First-principles data

| Formula | Symmetry | Functional | Remark | Result |
|---|---|---|---|---|
| PaH$_{2}$P$_{2}$O$_{6}$ | P$\bar{3}$m1, trigonal | HSE06 | - | calculated direct gap E$_{g}$^dir 3.54 eV |
| In$_{2}$HgSe$_{3}$ | Pmma, orthorhombic | HSE06 | - | calculated direct gap E$_{g}$^dir 1.19 eV; calculated E$_{g}$^SOC 1.17 eV |
| ScY$_{2}$Li$_{3}$Se$_{6}$ | C2/m, monoclinic | HSE06 | - | calculated direct gap E$_{g}$^dir 2.86 eV; calculated E$_{g}$^SOC 2.17 eV; calculated minimum vertical band gap in the presence of SOC 2.83 eV |
| AlInSr$_{2}$O$_{5}$ | Pnma, orthorhombic | r²SCAN | - | calculated direct gap E$_{g}$^dir 2.63 eV |
| Mn(SO4)2 | C2/m | HSE06 | - | calculated direct gap E$_{g}$^dir 3.18 eV |
| TiMn$_{2}$O$_{6}$ | P$\bar{3}$1m, trigonal | r2SCAN+U | - | calculated direct gap E$_{g}$^dir 1.93 eV |
| inverse spinel Ga$_{2}$MgO$_{4}$ | P4$_{1}$22, tetragonal | HSE06 | - | calculated direct gap E$_{g}$^dir 4.90 eV; calculated E$_{g}$^SOC 4.76 eV |
| CdPo | Pnnm, orthorhombic | r²SCAN | - | calculated direct gap E$_{g}$^dir 0.27 eV |
| MnCa$_{3}$N$_{3}$ | Cmcm, orthorhombic | HSE06 | - | calculated direct gap E$_{g}$^dir 1.76 eV |
| langasite-type NbGa$_{3}$Ba$_{3}$Si$_{2}$O$_{14}$ | - | HSE06 | - | calculated direct gap E$_{g}$^dir 5.31 eV |
| ThCaN$_{2}$ | R$\bar{3}$m, rhombohedral | HSE06 | - | calculated direct gap E$_{g}$^dir 2.24 eV; calculated E$_{g}$^SOC 1.97 eV |
| InNi$_{2}$SbO$_{6}$ | R3, rhombohedral | GW (G₀W₀@r2SCAN) | - | calculated direct gap E$_{g}$^dir 2.45 eV; calculated E$_{g}$^SOC 2.40 eV; separation of the spin-resolved valence band edges E$_{v}$↑ and E$_{v}$↓ 0.05 eV; energy separation between the spin-up and spin-down conduction band minima 0.00 eV; Z(VBM) 0.70; renormalisation factor Z at the conduction-band minimum 0.81 |
| Ho2CF2 | P-3m1 | HSE06 | 4f levels left out | calculated direct gap E$_{g}$^dir 2.13 eV |
| titanite-type TaAlCaO$_{5}$ | - | HSE06 | - | calculated direct gap E$_{g}$^dir 5.69 eV; ρ$_{calc}$ 5.38 g/cm3; ΔE vs. competing phases -7 meV/atom |
| KPbRhCl6 | P-31c | r2SCAN+rVV10 | - | calculated direct gap E$_{g}$^dir 1.95 eV; calculated E$_{g}$^SOC 1.88 eV |
| Fe$_{2}$KRbS$_{4}$ | C2, monoclinic | r2SCAN+rVV10 | - | calculated direct gap E$_{g}$^dir 1.43 eV |
| Cs3Bi2NpSe6 | C2/m | HSE06 | - | calculated direct gap E$_{g}$^dir 2.13 eV |
| Sc$_{2}$BaSe$_{4}$ | Pnma, orthorhombic | HSEsol | - | calculated direct gap E$_{g}$^dir 1.62 eV; calculated E$_{g}$^SOC 1.51 eV; ρ$_{calc}$ 5.14 g/cm3; ΔE vs. competing phases -44 meV/atom |
| Ba$_{6}$Sb$_{2}$AsI$_{3}$ | C2/m, monoclinic | r2SCAN+rVV10 | - | calculated direct gap E$_{g}$^dir 1.28 eV; calculated E$_{g}$^SOC 1.13 eV |
| HgIrBr6 | C2/m | HSE06 | - | calculated direct gap E$_{g}$^dir 0.87 eV |
| C$_{6}$H$_{4}$CsNO$_{3}$ | P2$_{1}$/c, monoclinic | HSE06 | - | calculated direct gap E$_{g}$^dir 3.81 eV; calculated E$_{g}$^SOC 3.77 eV |
| Ba3ZnSb2O9 | P63/mmc | GW (G₀W₀@r2SCAN) | - | calculated direct gap E$_{g}$^dir 4.67 eV; Z(VBM) 0.77; renormalisation factor Z at the conduction-band minimum 0.83; calculated E$_{g}$^SOC 4.67 eV; calculated minimum vertical band gap in the presence of SOC 4.67 eV |
| InBa$_{4}$SbO$_{8}$ | Cmmm, orthorhombic | r²SCAN | - | calculated direct gap E$_{g}$^dir 3.38 eV; calculated E$_{g}$^SOC 3.36 eV |
| C$_{20}$H$_{14}$F$_{2}$N$_{2}$ | P2$_{1}$/c, monoclinic | HSE06 | - | calculated direct gap E$_{g}$^dir 2.50 eV; calculated E$_{g}$^SOC 2.46 eV |
| matlockite-type PbBrF | - | r²SCAN | - | calculated direct gap E$_{g}$^dir 2.97 eV |
| Na$_{2}$Ta$_{2}$P$_{6}$O$_{21}$ | P6$_{3}$/m, hexagonal | HSE06 | - | calculated direct gap E$_{g}$^dir 5.22 eV; calculated E$_{g}$^SOC 5.17 eV; calculated minimum vertical band gap in the presence of SOC 5.17 eV |
| CuMn$_{2}$Fe$_{3}$P$_{6}$O$_{24}$ | P1, triclinic | HSE06 | - | calculated direct gap E$_{g}$^dir 1.55 eV |
| Al$_{2}$CuNaTe$_{4}$ | I$\bar{4}$, tetragonal | r2SCAN+rVV10 | - | calculated direct gap E$_{g}$^dir 1.68 eV |
| AlZnKF$_{6}$ | Pnma, orthorhombic | HSE06 | - | calculated direct gap E$_{g}$^dir 7.64 eV; calculated E$_{g}$^SOC 7.63 eV |
| LaCu3S3 | R-3 | HSE06 | - | calculated direct gap E$_{g}$^dir 2.36 eV; calculated E$_{g}$^SOC 1.99 eV |
| MgInF5 | C2/c | HSE06 | - | calculated direct gap E$_{g}$^dir 7.07 eV; calculated E$_{g}$^SOC 7.07 eV |
| CaGeB$_{2}$O$_{6}$ | R$\bar{3}$, rhombohedral | HSE06 | - | calculated direct gap E$_{g}$^dir 6.94 eV |